Simulation summary

K₃Na₂LiTeO₆ (Cc)
functional: r2SCAN
electron Fröhlich coupling constant: 3.49
polaronic binding energy of a conduction electron: 147 meV
electron effective mass including polaronic renormalisation: 1.0 m0
αh: 13.4
⟨ħω_LO⟩: 40 meV

ZnS (zinc sulfide) (P3m1)
functional: r2SCAN
electron Fröhlich coupling constant: 0.534
polaronic binding energy of a conduction electron: 23 meV
electron effective mass including polaronic renormalisation: 0.21 m0
⟨ħω_LO⟩: 42 meV

CaH₂P₄O₁₂ (P2₁/c)
functional: r2SCAN
electron Fröhlich coupling constant: 2.49
polaronic binding energy of a conduction electron: 198 meV
electron effective mass including polaronic renormalisation: 0.91 m0
⟨ħω_LO⟩: 77 meV

Sm₃GaO₆ (samarium gallium oxide) (Cmc2₁)
functional: r2SCAN
electron Fröhlich coupling constant: 1.84
polaronic binding energy of a conduction electron: 121 meV
electron effective mass including polaronic renormalisation: 0.67 m0
αh: 4.53
E_bind of the hole polaron: 309 meV
⟨ħω_LO⟩: 64 meV